formula & space group & functional & result \\
\hline
rhombohedral Mg$_{2}$ScVO$_{6}$ & R3 & DFT (PBEsol) & unit cell volume (hexagonal axes) 310.5 Å³; number of atoms in the cell 30 \\
trigonal PdTeSe & P3m1 & r2SCAN+rVV10 & unit cell volume (3 atoms) 65.94 Å³; volume per atom 21.98 Å³ \\
orthorhombic ordered Cu$_{2}$Br$_{0.5}$Cl$_{2.5}$ & Pmmn & DFT (r2SCAN) & unit cell volume 426.0 Å³; number of atoms in the cell 20 \\
tetragonal CaPbTi$_{2}$O$_{6}$ & P4/mmm & hybrid DFT (HSE06) & unit cell volume (10 atoms) 117.2 Å³ \\
rhombohedral rubidium iodate (RbIO$_{3}$) & R3m & DFT (r2SCAN) & unit cell volume (hexagonal axes, Z = 3) 280.9 Å³ \\
TiTa2Nb3Ge3 & R3 & MS1 & unit cell volume (hexagonal axes, 27 atoms) 479.5 Å³ \\
monoclinic Ag$_{2}$HgSiTeS$_{3}$ & Cm & HSE06+D3 & unit cell volume (16 atoms) 371.2 Å³ \\
ScAlSe2O6F2 & Pm & SevenNet-0 (machine-learned potential) & unit cell volume (Z = 1) 160.3 Å³ \\
trigonal CaAs$_{2}$O$_{6}$ & P$\bar{3}$1m & DFT (r2SCAN) & unit cell volume (9 atoms) 103.4 Å³; volume per atom 11.49 Å³ \\
Cd2HgCl6 & C2/m & DFT-LDA & unit cell volume (18 atoms) 425.7 Å³; volume per atom 23.65 Å³ \\
CuGaZn & P4/nmm & PET-MAD-S 1.6 (machine-learned potential) & unit cell volume 94.56 Å³; number of formula units Z 2 \\
halite (common salt) & - & DFT (PBE) & unit cell volume 184.4 Å³; number of atoms in the cell 8; volume per atom 23.05 Å³ \\